r²SCAN predicts that PbTiO3 [R-3] has a unit cell volume (hexagonal axes) of 490.8 Å³ and a number of formula units Z of 6.
HSE06 predicts that AlBiO2 [C2/m] has a unit cell volume of 108.5 Å³ and a number of formula units Z of 2.
HSE06 predicts that WNi3Cd2 [P4/mmm] has a unit cell volume of 84.48 Å³ and a number of atoms in the cell of 6.
PBEsol+D3(BJ) predicts that Pb [Im-3m] has a unit cell volume of 56.60 Å³, a number of atoms in the cell of 2 and a volume per atom of 28.30 Å³.
AM05+U gives LiCdBN2 [I-4m2] a unit cell volume (10 atoms) of 147.7 Å³.
HSE06 gives IrSi2 [Pnnm] a unit cell volume (6 atoms) of 92.03 Å³.
PBE0 gives Ba2YGaTe5 [Cmc21] a unit cell volume of 1299 Å³ and a number of atoms in the cell of 36.
r²SCAN gives TiNbFe2Ru2Sn2 [P-4m2] a unit cell volume of 121.9 Å³, a number of atoms in the cell of 8 and a volume per atom of 15.24 Å³.
r²SCAN gives SrCu6As4 [I4/mmm] a unit cell volume of 367.8 Å³ and a number of atoms in the cell of 22.
r²SCAN predicts that K3AuO2 [C2/c] has a unit cell volume (24 atoms) of 548.6 Å³.
r2SCAN+U predicts that Pr4Mn3GeO12 [P-1] has a unit cell volume of 242.8 Å³ and a number of atoms in the cell of 20.
GGA-PBEsol gives MgCdAgInS4 [Cm] a unit cell volume of 379.7 Å³ and a number of formula units Z of 2.
r²SCAN predicts that Li4ZnReO6 [C2] has a unit cell volume of 217.0 Å³ and a number of atoms in the cell of 24.
GGA-PBEsol gives Ba2CaReS6 [I4/m] a unit cell volume of 479.3 Å³, a number of atoms in the cell of 20 and a volume per atom of 23.96 Å³.
GGA-PBEsol gives Hf3MoN4 [Cmmm] a unit cell volume (16 atoms) of 176.6 Å³.
GGA-PBE predicts that YNi3Sn2 [P-62m] has a unit cell volume (Z = 3) of 316.4 Å³ and a volume per atom of 17.58 Å³.